When Sc$_{6}$Si$_{2}$TeSe$_{3}$ (C2/m, #12) is calculated with r2SCAN meta-GGA, the imaginary part of the interband dielectric function at 3 eV is 8.8 and the imaginary part of the interband dielectric function at 5 eV is 8.1.
We ran r2SCAN+rVV10 on CaBi$_{2}$S$_{4}$ (Cmcm, #63) and found that its ΔE$_{f}$ is -0.98 eV per atom.